Simulation summary

With r2SCAN+rVV10, we obtain for YSc2In3Se6 (C2/m) (remark: without LO-TO splitting) a highest Γ-point phonon frequency of 254 cm^-1.